First-principles data

We ran r2SCAN+rVV10 with HSE06 band edges on P_S in stibnite diantimony trisulfide (Pnma, No. 62) (Wyckoff 4c, x = 0.38, y = 0.25, z = 0.56) and found that its transition level (+3/+1) below E_c is 1.15 eV and its transition level (+1/-1) below E_c is 0.99 eV.

When V_Ba in monoclinic Sc2BaSi3O10 (P2_1/m, No. 11) is calculated with DFT-HSE06 (remark: further charges may be stable), the double donor level (+2/+1) below E_c is 5.89 eV, the donor ionization energy (+1/0) is 5.82 eV, the transition level (0/-2) above E_v is 1.29 eV and the transition level (0/-2) below E_c is 5.54 eV.

We ran r2SCAN+rVV10 with HSE06 band edges on N_O in orthorhombic scandium oxide chloride (Pmmn, No. 59) and found that its triple donor level (+3/+2) below E_c is 5.86 eV, its transition level (+2/0) above E_v is 1.23 eV, its transition level (+2/0) below E_c is 4.77 eV, its acceptor ionization energy (0/-1) is 1.77 eV and its acceptor level (0/-1) below E_c is 4.22 eV.

We ran r2SCAN with HSE06 band edges on Al_Mg in orthorhombic Cd3MgO4 (Pmmm, No. 47) (remark: further charges may be stable) and found that its donor ionization energy (+1/0) is 0.00 eV.

We ran r2SCAN with HSE06 band edges on interstitial Ta in β-Si3N4 (P63/m) and found that its transition level (+4/+3) below E_c is 5.76 eV, its triple donor level (+3/+2) above E_v is 0.71 eV, its triple donor level (+3/+2) below E_c is 5.06 eV, its double donor level (+2/+1) above E_v is 3.12 eV and its double donor level (+2/+1) below E_c is 2.64 eV.

We ran r2SCAN with HSE06 band edges on K on Ba's site in BaWO4 (P21/c) (site 4e at 0.5 0.56 0.85) and found that its donor ionization energy (+1/0) is 4.25 eV, its acceptor ionization energy (0/-1) is 1.15 eV and its acceptor level (0/-1) below E_c is 3.98 eV.

When S_O in rhombohedral ditin trioxide (R-3, No. 148) is calculated with r2SCAN+rVV10 with HSE06 band edges, the donor ionization energy (+1/0) is 3.00 eV and the transition level (0/-2) above E_v is 2.57 eV.

We ran r2SCAN with HSE06 band edges on Bi on Zn's site in BiZn2VO6 (P-1) (site 2i at 0.28 0.91 0.59) (remark: further charges may be stable) and found that its triple donor level (+3/+2) below E_c is 3.25 eV, its double donor level (+2/+1) above E_v is 0.90 eV and its double donor level (+2/+1) below E_c is 3.14 eV.